First-principles data

DFT-r2SCAN gives Nb2Pd2LiAg (No. 38) a lowest zone-center optical phonon frequency (negative if imaginary) of -100.8 1/cm.

DFT-r2SCAN gives Sr2Ir12Si7 (P-6) a density of states at the Fermi energy of 0.37 per eV per atom.